Simulation summary

Compound	Symmetry	Case	Method	Remark	Result
CuInSiO4	Imma	-	mBEEF	-	ΔE_f -1.86 eV/atom
ErCo3Ga2	P6/mmm	-	DFT-r2SCAN	-	5d-projected electron count per Er site in the occupied bands 2.2; centroid of the occupied Er 5d PDOS (E_F = 0) -2.82 eV; 3d-projected electron count per Co site in the occupied bands 7.8; centroid of the occupied Co 3d PDOS (E_F = 0) -2.36 eV; 4s-projected electron count per Ga site in the occupied bands 1.1; centroid of the occupied Ga 4s PDOS (E_F = 0) -7.37 eV
Tm3B5O12	Pmna	O vacancy, site 4h at 0 0.24 0.93, in the growth that favours it most	r2SCAN with HSE06 band edges	further charges may be stable	defect formation energy at mid-gap 1.75 eV
Ca1 Cl1 S1 Tl1	-	isolated sheet, two monolayers in the same orientation, thallium above calcium	HSE12s	-	calculated E_g (direct) 1.845 eV
Ge1 P2 Sr1	I-42d, tetragonal	-	evGW0@r2SCAN	-	calculated band-gap energy 1.52 eV
Al1 Cr1 S4 Zn1	Imma, orthorhombic	-	DFT-r2SCAN	-	single-axis rms displacement u_rms (Zn, 0 K) 0.045 angstrom; single-axis rms displacement u_rms (Al, 0 K) 0.051 angstrom; single-axis rms displacement u_rms (Cr, 0 K) 0.041 angstrom; single-axis rms displacement u_rms (S, 0 K) 0.047 angstrom
Au3 Rh2 Ti3	P-62m, hexagonal	-	DFT-r2SCAN	-	bulk modulus K 174 GPa
C2 Mg3 O7	I-42m, tetragonal	-	DFT-r2SCAN	-	modulus of elasticity in shear 39.1 GPa; Young's modulus 101 GPa; Poisson ratio (ν) 0.28; density 2.20 g/cm³; incompressibility K 77.8 GPa; universal anisotropy index A^U 0.14
Al3 Pd1 Sc1	Pnma, orthorhombic	-	DFT-r2SCAN	-	average Sc Bader charge 1.47 e; average Pd Bader charge -3.81 e; average Al Bader charge 0.78 e
Pt2AgB2	I4/mmm	-	DFT-r2SCAN	-	reflectivity at 450 nm 52 %; reflectivity at 550 nm 53 %; reflectivity at 633 nm 45 %; reflectivity at 650 nm 44 %
Al1 Ga1 Sr1	P-6m2, hexagonal	-	DFT-r2SCAN	-	L* 66; a* value 24; CIE 1976 b* coordinate -2; C*_ab 24
PbS3	P21/m	-	r2SCAN+rVV10	-	CB effective mass m_n* within the layers 0.34 m_e; density of states effective mass for electrons 0.46 m_e; N_C (300 K) 7.8e+18 cm^-3; energy separation to the next conduction band 0.59 eV; effective mass of a hole (m*_h) 0.31 m_e; effective hole mass in the layer plane 0.52 m_e
Fr3MoF8	I-42m	-	r2SCAN+U shifted to the HSE06 gap	-	long-wavelength index of refraction 1.65; ion-clamped dielectric constant 2.71; refractive index n (λ = 589 nm) 1.67; static electronic birefringence 0.023; Δn(589 nm) 0.024; constringence 51
Be4 Na1 O7 Sb1	P6_3mc, hexagonal	-	DFT-r2SCAN	-	highest polar LO phonon frequency 1005 cm⁻¹
Ag1 Ba1 Sc1 Se3	P2_1/m, monoclinic	Mn_Sc center	r2SCAN+rVV10 with HSE06 band edges	-	zero-phonon energy for electron capture at a centre of charge 0 1.13 eV; d_FC (electron capture, initial charge state 0) 0.30 eV; mean energy of the phonons coupled to electron capture by a center of charge 0 21 meV; photoluminescence peak energy for radiative recombination of a conduction-band electron with the defect in charge state 0 0.83 eV
C14 Laves phase TaCo2	-	(10-11)-oriented surface, outermost layer 2 Co, subsurface Co and, on the other side, outermost layer Ta, subsurface TaCo	DFT-r2SCAN	-	surface energy γ̄ (mean of top and bottom surfaces) 2.92 J/m2; average of the principal surface stresses (mean of both faces, tension positive) 2.0 N/m